With HSE06+SOC, we obtain for electron carriers in Ba2GaSnAs (space group P21/m) a Seebeck coefficient at 900 K and a carrier concentration of 1e+18 cm⁻³ of 41 uV/K, a Seebeck coefficient at 900 K and a carrier concentration of 1e+20 cm⁻³ of -208 uV/K and a Seebeck coefficient at 900 K and a carrier concentration of 1e+21 cm⁻³ of -99 uV/K.
Calculations on valence-band holes in calcium peroxide (space group Pna21) with r²SCAN+SOC (remark: The holes are so heavy that they may hop rather than move in bands, which the calculation assumes) yield a Seebeck coefficient at 900 K and a carrier concentration of 1e+18 cm⁻³ of 900 uV/K, a Seebeck coefficient at 900 K and a carrier concentration of 1e+19 cm⁻³ of 701 uV/K, a Seebeck coefficient at 900 K and a carrier concentration of 1e+20 cm⁻³ of 503 uV/K and a Seebeck coefficient at 900 K and a carrier concentration of 1e+21 cm⁻³ of 305 uV/K.
Calculations on valence-band holes in potassium magnesium carbonate (space group R-3m) with r²SCAN+SOC yield a Seebeck coefficient at 900 K and a carrier concentration of 1e+18 cm⁻³ of 748 uV/K, a Seebeck coefficient at 900 K and a carrier concentration of 1e+19 cm⁻³ of 550 uV/K, a Seebeck coefficient at 900 K and a carrier concentration of 1e+20 cm⁻³ of 352 uV/K and a Seebeck coefficient at 900 K and a carrier concentration of 1e+21 cm⁻³ of 163 uV/K.
With r²SCAN+SOC, we obtain for valence-band holes in Tl2PbZrS4 (space group C2/c) (remark: The undoped crystal's own electrons and holes change the coefficient by 10 μV/K or more up to 10¹⁸ per cm³ at 900 K, and the second set's often at heavier doping and lower temperature too. Those values hang on the gap, and on giving electrons and holes the same relaxation time. r2SCAN usually makes a gap too narrow. HSE06 gives these bands a gap of 1.19 eV) a Seebeck coefficient at 900 K and a carrier concentration of 1e+18 cm⁻³ of 528 uV/K, a Seebeck coefficient at 900 K and a carrier concentration of 1e+19 cm⁻³ of 349 uV/K, a Seebeck coefficient at 900 K and a carrier concentration of 1e+20 cm⁻³ of 179 uV/K and a Seebeck coefficient at 900 K and a carrier concentration of 1e+21 cm⁻³ of 86 uV/K.